First-principles data

Q: What does r2SCAN give for GdBiTe3 [R3m]?
A: The interlayer sliding barrier is 1.65 meV/Å² and the sliding energy barrier (higher value if there are two interlayer gaps) is 1.65 meV/Å².

Task: estimate the r²SCAN+rVV10 result for TaNiTe5 [#63].
Answer: interlayer sliding barrier 3.78 meV/Å² and sliding energy barrier (higher value if there are two interlayer gaps) 3.78 meV/Å²

Task: estimate the vdW-DF-cx result for Zr2PSe2 [#166].
Answer: interlayer sliding barrier 3.65 meV/Å² and sliding energy barrier (higher value if there are two interlayer gaps) 3.65 meV/Å²

Task: estimate the r²SCAN+rVV10 result for TaSe3 [P21/m].
Answer: interlayer sliding barrier 5.43 meV/Å² and sliding energy barrier (higher value if there are two interlayer gaps) 5.43 meV/Å²

Q: What does r²SCAN+U+rVV10 give for MnGeBr4 [C2/m]?
A: The interlayer sliding barrier is 1.03 meV/Å² and the sliding energy barrier (higher value if there are two interlayer gaps) is 1.03 meV/Å².

Q: What does r²SCAN+rVV10 give for YMnB [P4/nmm]?
A: The interlayer sliding barrier is 22.36 meV/Å² and the sliding energy barrier (higher value if there are two interlayer gaps) is 22.36 meV/Å².

Task: estimate the r²SCAN+D4 result for GeTe (germanium telluride) [#29].
Answer: interlayer sliding barrier 1.07 meV/Å²

Q: What does r²SCAN+U+rVV10 give for CoCrCl6 [#146]?
A: The interlayer sliding barrier is 0.90 meV/Å².